Computed values

rhombohedral Bi₂MgTe₄ (R-3m) by r²SCAN+rVV10 -> mean on site force constant (Bi) 79 N/m, mean on site force constant (Mg) 44 N/m, mean on site force constant (Te) 69 N/m
trigonal SrRu₂O₆ (P-31m) by DFT-r2SCAN -> mean on site force constant (Sr) 87 N/m, mean on site force constant (Ru) 537 N/m, mean on site force constant (O) 204 N/m
delta-Y₂S₃ (P2₁/m) by DFT-r2SCAN -> mean on site force constant (Y) 131 N/m, mean on site force constant (S) 110 N/m
tetragonal Sr₂Cu₂CoO₂S₂ (I4/mmm) by DFT-r2SCAN -> mean on site force constant (Sr) 101 N/m, mean on site force constant (Cu) 34 N/m, mean on site force constant (Co) 193 N/m, mean on site force constant (O) 142 N/m, mean on site force constant (S) 95 N/m
monoclinic CaMo₃(BO₃)₄ (C2) by r²SCAN+U -> mean on site force constant (Ca) 94 N/m, mean on site force constant (Mo) 411 N/m, mean on site force constant (B) 606 N/m, mean on site force constant (O) 339 N/m
rhombohedral KLaS₂ (R-3m) by r²SCAN+rVV10 -> mean on site force constant (K) 36 N/m, mean on site force constant (La) 129 N/m, mean on site force constant (S) 79 N/m
tetragonal LaGa₂Al₂ (I4/mmm) by DFT-r2SCAN -> mean on site force constant (La) 83 N/m, mean on site force constant (Ga) 107 N/m, mean on site force constant (Al) 87 N/m
cubic Ag₃CrO₄F (P-43m) by DFT-r2SCAN -> mean on site force constant (Ag) 41 N/m, mean on site force constant (Cr) 892 N/m, mean on site force constant (O) 233 N/m, mean on site force constant (F) 45 N/m
monoclinic Sr₂ZnSbP (P2₁/m) by r²SCAN+rVV10 -> mean on site force constant (Sr) 67 N/m, mean on site force constant (Zn) 99 N/m, mean on site force constant (Sb) 81 N/m, mean on site force constant (P) 126 N/m
triclinic La₅Mo₄O₁₆ (P1) by r²SCAN+U -> mean on site force constant (La) 165 N/m, mean on site force constant (Mo) 480 N/m, mean on site force constant (O) 181 N/m
tetragonal SrMgSbF (P4/nmm) by DFT-r2SCAN -> mean on site force constant (Sr) 71 N/m, mean on site force constant (Mg) 83 N/m, mean on site force constant (Sb) 97 N/m, mean on site force constant (F) 56 N/m
monoclinic La₂CoHfO₆ (P2₁/c) by r²SCAN+U -> mean on site force constant (La) 180 N/m, mean on site force constant (Co) 156 N/m, mean on site force constant (Hf) 394 N/m, mean on site force constant (O) 159 N/m